DFT results

Crystal, Space group, Functional, ρ(300 K) for 8 nm × 8 nm wire from r2SCAN [μΩ-cm]
tetragonal AcPdGe3, "I4mm, no. 107", r2SCAN meta-GGA, 25.4
trigonal DyMg2Rh3, "P-3m1, no. 164", r2SCAN meta-GGA, 22.5
Heusler YPd2Sn, -, r2SCAN meta-GGA, 125.7
NaPt2Be2, I4/mmm, r2SCAN meta-GGA, 37.1